{"formula": "Hg2SeTe", "sg": "R3m, #160", "case": "(11-20) plane strained biaxially by +3%", "xc": "GGA-PBEsol", "remark": "without LO-TO splitting", "top zone-centre optical mode [cm^-1]": 157}
{"formula": "Ca4P6O19", "sg": "P-1, #2", "xc": "r²SCAN", "effective mass of holes at 3° to the c-axis [m0]": 19}
{"formula": "cubic Mo(110)/orthorhombic Cr3C(010) junction", "xc": "r2SCAN+rVV10", "work of separation per unit area [J m⁻²]": 6.24, "shortest distance across the interface [Å]": 2.41, "Φ(Mo) − Φ(Cr3C) [eV]": -0.04}
{"formula": "Pb2P2Se6", "sg": "P21/c", "xc": "r2SCAN+rVV10", "distance to the convex hull [meV atom⁻¹]": 0.0, "E_coh [eV atom⁻¹]": 3.37, "ρ_calc [g/cm^3]": 6.06, "DFT+SOC formation energy [eV atom⁻¹]": -0.365, "measured": "density 6.14 g/cm³"}
{"formula": "P6/mmm LaGa2(10-11) on Imma SiB3(010)", "xc": "r2SCAN+rVV10", "shortest distance across the interface [Å]": 2.20, "interface dipole Δ [eV]": -1.54}
{"formula": "hexagonal La(0001)/tetragonal TaP(103) junction", "xc": "r2SCAN+rVV10", "work of separation per unit area [J m⁻²]": 2.86, "shortest distance across the interface [Å]": 2.81, "Φ(La) − Φ(TaP) [eV]": -1.56}
{"formula": "EuVO2(SeO3)2", "sg": "P-1", "xc": "r²SCAN", "electron DOS effective mass [m0]": 10, "electron effective density of states (Nc) at 300 K [per cm³]": 8.1e+20, "energy difference from the first conduction band to the next with the same spin [eV]": 0.01, "energy offset to the CBM of the other spin channel [eV]": 2.31, "hole effective mass mh* [m0]": 9.3, "density of states effective mass of holes [m0]": 5.3}
{"formula": "SrAgZn2Al", "sg": "Imm2", "xc": "r²SCAN", "reflectance at 450 nm [%]": 62, "reflectance at 550 nm [%]": 73, "reflectance at 633 nm [%]": 69, "reflectance at 650 nm [%]": 70}
{"formula": "Cs3AcSb2O6", "sg": "P-3m1", "xc": "r2SCAN+rVV10 shifted to the HSE06 gap", "long-wavelength refractive index": 1.88, "high-frequency relative permittivity": 3.53, "refractive index at a wavelength of 589 nm": 1.93, "optical birefringence (λ → ∞)": 0.060, "birefringence at 589 nm": 0.075, "Abbe's number": 22}
{"formula": "HfZr2Ni4Bi4", "sg": "I-42m, #121", "xc": "r²SCAN", "energy offset between the first and second valence bands [eV]": 0.00}
{"formula": "FePd2Pt3", "sg": "Cmmm, #65", "xc": "r²SCAN", "Fe 3d projected DOS at the Fermi level (states/eV per Fe atom)": 0.35, "Pd 4d projected DOS at the Fermi level (states/eV per Pd atom)": 0.64, "Pt 5d projected DOS at the Fermi level (states/eV per Pt atom)": 0.57}
{"formula": "PdPb2Se", "sg": "R-3m, #166", "xc": "HSE06 with spin-orbit coupling", "calculated energy gap [eV]": 0.00}